First-principles data

When Heusler Co2MnGa (Fm-3m) is calculated with r²SCAN, the unit cell volume is 183.0 Å³ and the number of formula units Z is 4.
When La2O2(SO4) (lanthanum oxysulphate) (C2/c, no. 15) is calculated with r²SCAN, the unit cell volume (36 atoms) is 495.7 Å³.
We ran r2SCAN+U on CsCoF4 (P4/nmm, no. 129) and found that its unit cell volume is 388.3 Å³ and its number of atoms in the cell is 24.
We ran GGA-PBE on rock-salt scandium(III) nitride (Fm-3m, no. 225) and found that its unit cell volume is 91.50 Å³ and its number of atoms in the cell is 8.
We ran r²SCAN on CuPt14TcO16 (P-1) and found that its unit cell volume (Z = 1) is 410.2 Å³.
We ran SevenNet-l3i5+D3(BJ) (machine-learned potential) on In4GaP5 (I-4) and found that its unit cell volume is 487.4 Å³ and its number of atoms in the cell is 20.
When InBN2 (I-42d, no. 122) is calculated with PET-OMAD-S (machine-learned potential), the unit cell volume (Z = 4) is 152.8 Å³ and the volume per atom is 9.550 Å³.
When CH8AsN3O4 (P21/c, no. 14) is calculated with rVV10, the unit cell volume (Z = 4) is 636.3 Å³.
We ran SevenNet-l3i5 (machine-learned potential) on BaSrCrBiSe6 (F-43m, no. 216) and found that its unit cell volume is 1168 Å³ and its number of formula units Z is 4.
We ran rVV10 on Zr2CN (I41/amd, no. 141) and found that its unit cell volume is 206.0 Å³ and its number of atoms in the cell is 16.
We ran r2SCAN+U on ZnFe(PO4)2 (P21/m, no. 11) and found that its unit cell volume is 273.4 Å³ and its number of formula units Z is 2.
When AuAgIn2 (Pm, no. 6) is calculated with GGA-PBEsol (remark: doubtful: it relaxed to a cell whose proportions differ from the given one's by over 8%), the unit cell volume is 81.57 Å³, the number of atoms in the cell is 4 and the volume per atom is 20.39 Å³.
We ran GGA-PBEsol on KBO2 (potassium metaborate) (R-3c, no. 167) and found that its unit cell volume (hexagonal axes, Z = 18) is 1017 Å³.
When MgBeZn2Te4 (P3m1, no. 156) is calculated with PET-MAD-S 1.6 (machine-learned potential), the unit cell volume (Z = 1) is 226.4 Å³.
When Li2PdF6 (P42/mnm, no. 136) is calculated with r²SCAN, the unit cell volume is 191.9 Å³, the number of atoms in the cell is 18 and the volume per atom is 10.66 Å³.
When NaSc2BiO6 (R3, no. 146) is calculated with HSE06, the unit cell volume (hexagonal axes, Z = 3) is 382.6 Å³ and the volume per atom is 12.75 Å³.